Task: estimate the r2SCAN meta-GGA result for a (10-11)-oriented Hf2Zr5B4N4 surface [R3m].
Answer: surface formation energy 2.58 J/m2

Task: estimate the HSE06 hybrid DFT result for a (10-10)-oriented PdPtGe surface [P6_3mc] (film 14.2 angstroms in thickness) (remark: doubtful: it includes the strain energy of another functional's geometry).
Answer: surface formation energy 1.75 J/m2